Computed values

crystal; symmetry; system; theory; remark; result
81.6SnO2·11.7Ga2O3·6.7ZrO2 glass; -; -; r2SCAN+rVV10; a learned potential made the glass; "vibrational entropy (300 K) 2.32 k_B per atom; energy of zero-point motion 69.5 meV/atom"
B2 nickel monoaluminide (NiAl); Pm-3m, #221; applied [110]–[001] shear of +4.5%; PBEsol+DMFT; -; linear specific heat coefficient γ 1.998 mJ/(mol K²)
ZrMnP; Pnma; -; r2SCAN; -; "50 K vibrational entropy 2.4 J/(mol K); 100 K vibrational entropy 15.9 J/(mol K); 200 K vibrational entropy 48.0 J/(mol K); 298 K vibrational entropy 72.9 J/(mol K); 600 K vibrational entropy 121.8 J/(mol K); 1000 K vibrational entropy 159.3 J/(mol K)"
K3AgMn2Cl9; P-3m1; -; r2SCAN+U+rVV10; -; "distance to the convex hull 20 meV/atom; density of states at the Fermi level 0.13 per eV per atom; bare Sommerfeld coefficient 4.7 mJ/(mol K²); mass per unit volume 2.90 g/cm^3"
FeNb6P2; P-62m, #189; -; r2SCAN; -; "distance to the convex hull 110 meV/atom; crystal binding energy relative to isolated atoms 6.10 eV atom⁻¹; density of states at the Fermi level 0.66 per eV per atom; bare Sommerfeld coefficient 14.04 mJ/(mol K²); mass per unit volume 7.87 g/cm^3"
La15Mg4Al; P4/mmm; -; r2SCAN; -; "distance to the convex hull 87 meV/atom; crystal binding energy relative to isolated atoms 3.49 eV atom⁻¹; density of states at the Fermi level 1.16 per eV per atom; bare Sommerfeld coefficient 54.4 mJ/(mol K²); mass per unit volume 5.49 g/cm^3"
Al4NbNi15; P4/mmm, #123; -; r2SCAN; -; "distance to the convex hull 1 meV/atom; crystal binding energy relative to isolated atoms 4.93 eV atom⁻¹; density of states at the Fermi level 0.47 per eV per atom; bare Sommerfeld coefficient 22.0 mJ/(mol K²); mass per unit volume 8.04 g/cm^3"
AlLa2; P-62m, #189; -; r2SCAN; -; "distance to the convex hull 48 meV/atom; crystal binding energy relative to isolated atoms 4.10 eV atom⁻¹; density of states at the Fermi level 0.74 per eV per atom; bare Sommerfeld coefficient 5.22 mJ/(mol K²); mass per unit volume 5.23 g/cm^3"